Computed values

| Formula | Symmetry | Functional | Remark | Result |
|---|---|---|---|---|
| BaPtCd2 | Cmcm | DFT (r2SCAN) | - | total magnetic moment per formula unit 0.00 Bohr magnetons |
| Rb4Co2W2N7 (rubidium cobalt tungsten nitride) | P-1 | DFT (r2SCAN) | - | net moment per formula unit 1.00 μB |
| Ge2TeSe | Pmc21 | r²SCAN+D4 | - | total magnetic moment 0.00 μB/formula unit |
| Fe-Al-Ga compound Fe14AlGa | Cmmm | WC | - | magnetic moment 28.11 μB per formula unit |
| CsNiS2 (cesium nickel sulfide) | R-3m | DFT (r2SCAN) | another spin order may be lower | total magnetic moment 1.0 μB per formula unit |
| Ca3Y2Sb4 | Pna21 | DFT (r2SCAN) | - | total spin moment 0.00 μB per formula unit |
| AgFe2GaTe4 (silver iron gallium telluride) | Fmm2 | hybrid DFT (HSE06) | not the ground state | magnetic moment per formula unit 8.0 μB |
| Ir3CoRh4Mn4Si4 | P-43m | r²SCAN+rVV10 | another spin order may be lower | total magnetic moment per formula unit 20.01 Bohr magnetons |